Simulation summary

LDA gives wurtzite HgTe a ΔE relative to P42/mnm of -45.47 meV/atom.